DFT results

Calculations on InRh2Mg [#123] with r2SCAN yield a L* of 79, an a* of -1, a CIELAB b* (+ yellow, − blue) of 2 and a chroma (C*_ab) of 2.
With r2SCAN, we obtain for AlAuSc2C [#123] a L* of 74, an a* of 2, a CIELAB b* (+ yellow, − blue) of 3 and a chroma (C*_ab) of 4.